Calculated properties

ε1-tricopper germanide in Pmmn, orthorhombic / PBEsol / conventional cell volume 98.71 Å³ / number of atoms in the cell 8
IrCS4 in P21/c / PBEsol / cell volume 211.0 Å³ / number of atoms in the cell 12
barium dioxide (BaO2) in Immm, orthorhombic / PBEsol / unit cell volume (6 atoms) 106.6 Å³
FeCoB in Ima2, orthorhombic / r2SCAN / unit cell volume 106.2 Å³ / number of formula units Z 4